First-principles data

ordered Sn0.875Ge0.125O2 in #71, (100)-oriented surface, outermost layer 4 O, subsurface Sn7GeO8, from the bulk band edges
functional: r2SCAN
surface electron affinity: 6.41 eV